cubic TiNbRu₂ (#221); r²SCAN, harmonic; upper edge divided by lower edge of the lowest-frequency gap in the r2SCAN phonon spectrum (set to 1 without a gap) 1; phonon zero-point energy computed with the r2SCAN functional 32.6 meV per atom; DFT (r2SCAN) vibrational entropy at T = 298 K 125.2 J/(mol K)
tetragonal AgHg₂GaTe₄ (#121); r²SCAN+rVV10, harmonic; upper edge divided by lower edge of the lowest-frequency gap in the r2SCAN phonon spectrum (set to 1 without a gap) 1.15; phonon zero-point energy computed with the r2SCAN functional 18.6 meV per atom; DFT (r2SCAN) vibrational entropy at T = 298 K 395.2 J/(mol K)
monoclinic ScMoO₄ (#12); r²SCAN, harmonic; upper edge divided by lower edge of the lowest-frequency gap in the r2SCAN phonon spectrum (set to 1 without a gap) 1; phonon zero-point energy computed with the r2SCAN functional 70.6 meV per atom; DFT (r2SCAN) vibrational entropy at T = 298 K 103.8 J/(mol K)
cubic Mg₃HgTe₄ (#215); r²SCAN+rVV10, harmonic; upper edge divided by lower edge of the lowest-frequency gap in the r2SCAN phonon spectrum (set to 1 without a gap) 1.73; phonon zero-point energy computed with the r2SCAN functional 26.3 meV per atom; DFT (r2SCAN) vibrational entropy at T = 298 K 335.2 J/(mol K)
orthorhombic MgZn₂S₃ (#36); r²SCAN+rVV10, harmonic; upper edge divided by lower edge of the lowest-frequency gap in the r2SCAN phonon spectrum (set to 1 without a gap) 1.16; phonon zero-point energy computed with the r2SCAN functional 42.1 meV per atom; DFT (r2SCAN) vibrational entropy at T = 298 K 168.0 J/(mol K)
tetragonal Ba₃Sc₂O₅Te (#123); r²SCAN, harmonic; upper edge divided by lower edge of the lowest-frequency gap in the r2SCAN phonon spectrum (set to 1 without a gap) 1.15; phonon zero-point energy computed with the r2SCAN functional 45.6 meV per atom; DFT (r2SCAN) vibrational entropy at T = 298 K 315 J/(mol K)
tetragonal tribarium silicate (Ba3SiO5) (#140); r²SCAN, harmonic; upper edge divided by lower edge of the lowest-frequency gap in the r2SCAN phonon spectrum (set to 1 without a gap) 1.16; phonon zero-point energy computed with the r2SCAN functional 57.2 meV per atom; DFT (r2SCAN) vibrational entropy at T = 298 K 248.4 J/(mol K)
rock-salt BaO (Fm-3m); r²SCAN, harmonic; upper edge divided by lower edge of the lowest-frequency gap in the r2SCAN phonon spectrum (set to 1 without a gap) 1; phonon zero-point energy computed with the r2SCAN functional 29.5 meV per atom; DFT (r2SCAN) vibrational entropy at T = 298 K 72.6 J/(mol K); vs experiment: standard entropy 70.42 J/(mol K) (298 K)